Computed values

r2SCAN meta-GGA gives Au<sub>2</sub>PdMg<sub>4</sub>Li (space group R-3m) a mean Bader basin volume (Li) of 3.8 Å³, a mean Bader basin volume (Mg) of 6.2 Å³, a mean Bader basin volume (Pd) of 27.1 Å³ and a mean Bader basin volume (Au) of 40.0 Å³.
r2SCAN meta-GGA gives Zr<sub>8</sub>Sc<sub>2</sub>O<sub>19</sub> (space group P-4m2) a mean Bader basin volume (Sc) of 9.1 Å³, a mean Bader basin volume (Zr) of 9.8 Å³ and a mean Bader basin volume (O) of 12.3 Å³.
r2SCAN meta-GGA predicts that Ca<sub>2</sub>Si<sub>9</sub>B<sub>36</sub>C (space group Cm) has a mean Bader basin volume (Ca) of 11.9 Å³, a mean Bader basin volume (Si) of 13.2 Å³, a mean Bader basin volume (B) of 9.2 Å³ and a mean Bader basin volume (C) of 14.7 Å³.
r²SCAN+rVV10 gives NbLiCsCl<sub>6</sub> (space group P-31c) a mean Bader basin volume (Cs) of 38.8 Å³, a mean Bader basin volume (Li) of 3.5 Å³, a mean Bader basin volume (Nb) of 12.1 Å³ and a mean Bader basin volume (Cl) of 32.2 Å³.
r2SCAN meta-GGA gives GaPtRuMg (space group Pmmm) a mean Bader basin volume (Mg) of 4.8 Å³, a mean Bader basin volume (Ru) of 19.1 Å³, a mean Bader basin volume (Pt) of 21.7 Å³ and a mean Bader basin volume (Ga) of 12.0 Å³.
r2SCAN meta-GGA gives Rh<sub>2</sub>TiMg<sub>2</sub> (space group Cmmm) a mean Bader basin volume (Mg) of 10.6 Å³, a mean Bader basin volume (Ti) of 9.0 Å³ and a mean Bader basin volume (Rh) of 27.8 Å³.
r2SCAN meta-GGA gives RuRb<sub>2</sub>Te<sub>3</sub>O<sub>12</sub> (space group R-3m) a mean Bader basin volume (Rb) of 27.3 Å³, a mean Bader basin volume (Ru) of 10.6 Å³, a mean Bader basin volume (Te) of 8.6 Å³ and a mean Bader basin volume (O) of 14.1 Å³.
r2SCAN meta-GGA predicts that BaMg2Sn2 (space group P4/nmm) has a mean Bader basin volume (Ba) of 30.1 Å³, a mean Bader basin volume (Mg) of 8.5 Å³ and a mean Bader basin volume (Sn) of 49.6 Å³.
r2SCAN meta-GGA gives FeGdNaH<sub>6</sub> (space group F-43m) a mean Bader basin volume (Na) of 7.9 Å³, a mean Bader basin volume (Gd) of 16.3 Å³, a mean Bader basin volume (Fe) of 10.8 Å³ and a mean Bader basin volume (H) of 7.5 Å³.
r²SCAN+rVV10 gives UCsS<sub>3</sub> (space group P6<sub>3</sub>/mmc) a mean Bader basin volume (Cs) of 39.1 Å³, a mean Bader basin volume (U) of 18.4 Å³ and a mean Bader basin volume (S) of 34.0 Å³.
r²SCAN+rVV10 gives C9H14N4NiS4 (space group P-1) a mean Bader basin volume (Ni) of 13.3 Å³, a mean Bader basin volume (C) of 8.8 Å³, a mean Bader basin volume (N) of 12.8 Å³, a mean Bader basin volume (H) of 6.2 Å³ and a mean Bader basin volume (S) of 25.8 Å³.
r2SCAN meta-GGA predicts that RhGa4Al (space group I4/mcm) has a mean Bader basin volume (Rh) of 22.2 Å³, a mean Bader basin volume (Ga) of 17.1 Å³ and a mean Bader basin volume (Al) of 8.2 Å³.
r2SCAN meta-GGA predicts that PtNi<sub>6</sub>Fe<sub>2</sub> (space group C2/m) has a mean Bader basin volume (Fe) of 10.1 Å³, a mean Bader basin volume (Ni) of 11.0 Å³ and a mean Bader basin volume (Pt) of 17.0 Å³.
r²SCAN+U predicts that AlFeSr<sub>2</sub>O<sub>5</sub> (space group Cmc2<sub>1</sub>) has a mean Bader basin volume (Sr) of 15.6 Å³, a mean Bader basin volume (Fe) of 8.3 Å³, a mean Bader basin volume (Al) of 3.6 Å³ and a mean Bader basin volume (O) of 14.7 Å³.
r²SCAN+rVV10 gives C13H3BBr6F2N2S (space group P-1) a mean Bader basin volume (C) of 9.7 Å³, a mean Bader basin volume (H) of 6.2 Å³, a mean Bader basin volume (B) of 1.2 Å³, a mean Bader basin volume (N) of 11.9 Å³, a mean Bader basin volume (S) of 24.8 Å³ and a mean Bader basin volume (Br) of 35.7 Å³.
r2SCAN meta-GGA gives In<sub>2</sub>AuPt (space group P-3m1) a mean Bader basin volume (Pt) of 23.3 Å³, a mean Bader basin volume (Au) of 24.4 Å³ and a mean Bader basin volume (In) of 18.9 Å³.